First-principles data

Calculations on La2GaN3 (C2/c, No. 15) with r²SCAN yield a distance to the convex hull of 0.0 meV per atom, a cohesive energy of 5.44 eV per atom and a calculated density of 6.92 g/cm3. In experiments on La2GaN3 (phase not stated), the density is 6.97 g/cm³ (167 K, calculated from X-ray cell).